First-principles data

When Rb2KCu3AsP (R3m) is calculated with r2SCAN, the ΔHf is -0.37 eV/atom.

When a film of I-42d ZnSnAs2 (100) on I-42d ZnGeAs2 (100), lattice match 3 is calculated with r2SCAN+rVV10 with HSE06 band edges (remark: not checked against measurements), the VBO (ZnSnAs2 relative to ZnGeAs2) is -0.01 eV and the CBO (ZnSnAs2 relative to ZnGeAs2) is -0.38 eV.

When tetragonal PdRhNb2 (P4/mmm, no. 123) is calculated with r2SCAN, the Re(ε) at 633 nm is -14 and the ε″(633 nm) is 31.

We ran r2SCAN on Li4Al3Ge3O12I (P-43n) and found that its energy above hull (E_hull) is 0.0 meV/atom, its E_coh per atom is 5.20 eV/atom, its D_calc is 3.23 g/cm3 and its formation energy E_f calculated with spin–orbit coupling (SOC) is -2.416 eV/atom.